Formula	Symmetry	Functional	Result
TiNbV	P4/nmm, tetragonal	r2SCAN meta-GGA	unit cell volume 99.66 Å³; number of atoms in the cell 6
Cu2CdSiSe4	Aem2	PET-MAD-S 1.6 (machine-learned potential)	unit cell volume (Z = 4) 731.3 Å³
RhAu$_{8}$	I4/mmm, tetragonal	r2SCAN meta-GGA	unit cell volume (18 atoms) 308.2 Å³
NiRh$_{3}$Al$_{6}$	Amm2, orthorhombic	r2SCAN meta-GGA	unit cell volume (20 atoms) 268.8 Å³
Ba5SrTi4O14	Amm2	CHGNet 0.3.0 (machine-learned potential)	unit cell volume (48 atoms) 697.4 Å³; volume per atom 14.53 Å³
ZrWN2	P4/mmm	MACE-MPA-0 (machine-learned potential)	unit cell volume (Z = 1) 45.17 Å³
Ti$_{2}$Sn	P6$_{3}$/mmc, hexagonal	DFT (PBEsol)	unit cell volume 105.9 Å³; number of atoms in the cell 6
ZrGe$_{2}$N$_{4}$	Pnma, orthorhombic	r2SCAN meta-GGA	unit cell volume (28 atoms) 371.8 Å³